Formula, Space group, Functional, Atomic volume [Å3/atom]
CaCu2O4, No. 122, r2SCAN meta-GGA, 13
Ti2Ge, No. 189, r2SCAN meta-GGA, 16